First-principles data

formula  symmetry  theory  result
CoCu  Imma  PET-OMat-S (machine-learned potential)  unit-cell volume 181.4 Å³; number of formula units Z 8
β-germanium nitride  -  r2SCAN  volume of the conventional unit cell (14 atoms) 173.1 Å³; volume per atom 12.36 Å³